Simulation summary

- TiMoTe4 (P-6m2): rev-vdW-DF2 volume of the unit cell (Z = 1) 156.5 Å³
- AlMn2AgTe4 (I-4): r2SCAN+rVV10 volume of the unit cell (Z = 2) 488.2 Å³
- AuAgGa2 (Fm-3m): PBE volume of the unit cell 290.0 Å³, number of formula units Z 4
- PdEuGe3 (I4mm): PBEsol volume of the unit cell 195.5 Å³, number of formula units Z 2
- hafnium silicate (P2): PET-MAD-S 1.6 (machine-learned potential) volume of the unit cell (Z = 3) 296.2 Å³
- TaNb3N4 (Cmm2): PBEsol volume of the unit cell 170.4 Å³, number of atoms in the cell 16, volume per atom 10.65 Å³
- bromide of Millon's base (Hg2NBr): r2SCAN+rVV10 volume of the unit cell (Z = 4) 429.0 Å³
- NiIrSi4 (R-3m): r2SCAN volume of the unit cell (hexagonal axes, Z = 3) 255.3 Å³, volume per atom 14.19 Å³